First-principles data

Calculations on F6IrK2Na (Fm-3m) with DFT-r2SCAN yield an effective mass of electrons of 2.10 m₀.
With DFT-HSE06, we obtain for the P4V(0 0 1) surface (C2/c) (t_film = 5.4 Å) a calculated energy gap of 0.0 eV.